First-principles data

Crystal; Space group; Theory; Result
Ba₂TiSiP₄; C2/m; r2SCAN; conventional cell volume (32 atoms) 843.5 Å³
Cr4C3N; P-6m2; r2SCAN; volume of the conventional unit cell (8 atoms) 64.72 Å³
AgBeAs; P6₃/mmc; PBEsol; volume of the unit cell (6 atoms) 96.79 Å³
Ni2PtAg3Bi6; R-3; PET-OMAD-S (machine-learned potential); unit cell volume (hexagonal axes, 36 atoms) 813.2 Å³
LaRuCoB₂; I-4m2; PBEsol; "volume of the conventional unit cell 141.5 Å³; number of formula units Z 2"
Ti₂W₂CN; Imm2; HSE06; "unit cell volume 145.4 Å³; number of atoms in the cell 12; volume per atom 12.12 Å³"
CuSn2As3; Cmc21; r2SCAN+rVV10; unit cell volume (24 atoms) 609.8 Å³
NO₂; P-1; r2SCAN+D4; unit cell volume (Z = 4) 158.4 Å³